SrCdHf2N4 (R-3m) by HSE06 => computed least direct gap 2.70 eV